{"formula": "MgLa2GeO6", "sg": "#123", "xc": "SevenNet-l3i5 (machine-learned potential)", "unit cell volume (Z = 1) [Å³]": 119.5, "volume per atom [Å³]": 11.95}
{"formula": "Ba3HfSe5", "sg": "#62", "xc": "DFT (r2SCAN)", "unit cell volume (36 atoms) [Å³]": 1227}
{"formula": "Cd2Pb2SeTe3", "sg": "#42", "xc": "PET-OMAD-S (machine-learned potential)", "unit cell volume [Å³]": 1219, "number of formula units Z": 4}
{"formula": "Ti2Nb2CoAl7", "sg": "Imm2", "xc": "DFT (r2SCAN)", "unit-cell volume [Å³]": 369.1, "number of atoms in the cell": 24, "volume per atom [Å³]": 15.38}
{"formula": "ZnZr2", "sg": "#139", "xc": "PET-OMat-S (machine-learned potential)", "volume of the unit cell [Å³]": 123.1, "number of formula units Z": 2}
{"formula": "NaLaO2", "sg": "R-3m", "xc": "DFT (PBEsol)", "cell volume V (hexagonal axes) [Å³]": 191.2, "number of atoms in the cell": 12}
{"formula": "rutile WO2", "sg": "P42/mnm", "xc": "DFT-LDA", "unit cell volume (Z = 2) [Å³]": 65.05}
{"formula": "SrCu2GeSi", "sg": "#107", "xc": "DFT (r2SCAN)", "volume of the unit cell (10 atoms) [Å³]": 178.1}
{"formula": "PbGe2Si2", "sg": "#44", "xc": "PET-OMAD-S (machine-learned potential)", "volume of the conventional unit cell [Å³]": 492.8, "number of atoms in the cell": 20}
{"formula": "Ag2CuIn", "sg": "#25", "xc": "DFT (PBEsol)", "unit cell volume [Å³]": 131.7, "number of atoms in the cell": 8}
{"formula": "Cd2MoWO8", "sg": "#82", "xc": "hybrid DFT (HSE06)", "unit cell volume (24 atoms) [Å³]": 304.1}
{"formula": "Cu3ScO6", "sg": "#65", "xc": "DFT (r2SCAN)", "unit cell volume (Z = 2) [Å³]": 202.8}
{"formula": "Ca8In2O11", "sg": "P-1", "xc": "DFT (r2SCAN)", "unit-cell volume [Å³]": 291.5, "number of atoms in the cell": 21}
{"formula": "half-Heusler niobium iron antimonide", "xc": "DFT (r2SCAN)", "conventional cell volume (Z = 4) [Å³]": 208.0}
{"formula": "Sn2InTaO6", "sg": "#123", "xc": "r2SCAN+rVV10", "cell volume [Å³]": 135.5, "number of atoms in the cell": 10}
{"formula": "CuSiAsS", "sg": "R3m", "xc": "PET-OMAD-S (machine-learned potential)", "volume of the conventional unit cell (hexagonal axes, 12 atoms) [Å³]": 224.7}
{"formula": "Mn6IrCoN2", "sg": "Fm-3m", "xc": "DFT (PBE)", "cell volume [Å³]": 424.5, "number of formula units Z": 4}
{"formula": "Cs2Pb2Br3Cl3", "sg": "Fmmm", "xc": "DFT (PBEsol)", "conventional cell volume [Å³]": 1512, "number of formula units Z": 4, "volume per atom [Å³]": 37.79}
{"formula": "LaPd", "sg": "#63", "xc": "DFT (r2SCAN)", "volume of the unit cell [Å³]": 204.9, "number of formula units Z": 4}
{"formula": "HfTiZrNi4Si4", "sg": "#44", "xc": "PET-OMat-S (machine-learned potential)", "unit cell volume (22 atoms) [Å³]": 303.2}
{"formula": "SiSn", "sg": "#115", "xc": "DFT (PBEsol)", "volume of the conventional unit cell [Å³]": 213.4, "number of formula units Z": 4}
{"formula": "BeZn4S4Se", "sg": "#160", "xc": "r2SCAN+D4", "cell volume (hexagonal axes) [Å³]": 569.5, "number of atoms in the cell": 30}
{"formula": "antifluorite rubidium telluride", "xc": "DFT (PBE)", "unit cell volume (12 atoms) [Å³]": 636.5}
{"formula": "zinc metastannate", "sg": "#62", "xc": "SevenNet-l3i5 (machine-learned potential)", "unit cell volume (Z = 4) [Å³]": 230.0}